Computed values

Ra2ScCmO6 (Fm-3m) by DFT (r2SCAN) → magnetic moment per Cm site 5.07 Bohr magnetons
orthorhombic BaCu(SeO₃)₂ (#31) by DFT (r2SCAN) → site-projected magnetic moment of Cu 0.68 Bohr magnetons
tetragonal CaRu₂Zn₂B (#123) by DFT (r2SCAN) → site-projected magnetic moment of Ru 0.17 Bohr magnetons
hexagonal Co₃Ru (#194) by DFT (r2SCAN) → site-projected magnetic moment of Co 1.94 Bohr magnetons, site-projected magnetic moment of Ru 1.07 Bohr magnetons
tetragonal TiCuZn₆ (#123) by DFT (r2SCAN) → site-projected magnetic moment of Ti 0.24 Bohr magnetons
RbPuSnI6 (P312) by r2SCAN+rVV10 → site-projected magnetic moment of Pu 4.93 Bohr magnetons
cubic CoZn₇ (#225) by DFT (r2SCAN) → site-projected magnetic moment of Co 1.30 Bohr magnetons
cubic Sc₃AuN (#221) by DFT (r2SCAN) → site-projected magnetic moment of Sc 0.08 Bohr magnetons, site-projected magnetic moment of Au 0.05 Bohr magnetons
tetragonal Fe₂Pd₃Au (#123) by DFT (r2SCAN) → site-projected magnetic moment of Fe 3.32 Bohr magnetons
trigonal Ba₃AmTa₂O₉ (#164) by DFT (r2SCAN) → site-projected magnetic moment of Am 5.74 Bohr magnetons, site-projected magnetic moment of Ta 0.08 Bohr magnetons
rhombohedral Ca₄RhO₆ (#167) by DFT (r2SCAN) → site-projected magnetic moment of Rh 0.51 Bohr magnetons
rhombohedral CrMnNi₄Sn₂ (#166) by DFT (r2SCAN) → site-projected magnetic moment of Cr 3.29 Bohr magnetons, site-projected magnetic moment of Mn 3.81 Bohr magnetons
orthorhombic Cs₂TlUBr₆ (#59) by r2SCAN+U → site-projected magnetic moment of U 2.77 Bohr magnetons
tetragonal Ag₄SnF₁₀ (#87) by DFT (r2SCAN) → site-projected magnetic moment of Ag 0.34 Bohr magnetons
monoclinic LiAm₂RuO₆ (#14) by DFT (r2SCAN) → site-projected magnetic moment of Am 5.23 Bohr magnetons, site-projected magnetic moment of Ru -1.36 Bohr magnetons
V3Co2Rh3 (Immm) by DFT (r2SCAN) → site-projected magnetic moment of Co -1.45 Bohr magnetons